## rhombohedral Cs5AgAs2 [#166]
r²SCAN + spin-orbit coupling results
valence spin splitting: 0.00 meV
valence spin splitting coefficient α: 0.00 eV Å
conduction spin splitting: 0.00 meV
conduction spin splitting coefficient α: 0.00 eV Å